First-principles data

At the DFT (r2SCAN) level, La4RhCu3 (Pmm2, no. 25) shows a bulk modulus B0 of 56 GPa. At the SevenNet-l3i5 (machine-learned potential) level, Ta4Ni3 (P6/mmm, no. 191) shows a bulk modulus B0 of 227 GPa. At the DFT (r2SCAN) level, AgCrF4 (P21/c, no. 14) shows a bulk modulus B0 of 61 GPa. According to DFT (r2SCAN), Cs2CdSnTe4 (I-4, no. 82) has a bulk modulus B0 of 16 GPa. According to SevenNet-0+D3(BJ) (machine-learned potential), ZnGa2SiAs4 (I-42m, no. 121) has a bulk modulus B0 of 64 GPa. According to DFT (r2SCAN), Y4Ru2Zn (R-3m, no. 166) has a bulk modulus B0 of 83 GPa. At the PET-OMat-S+D3(BJ) (machine-learned potential) level, CsScS2 (P-3m1, no. 164) shows a bulk modulus B0 of 49 GPa. According to DFT (r2SCAN), Cs2CdTiO4 (I-4, no. 82) has a bulk modulus B0 of 48 GPa.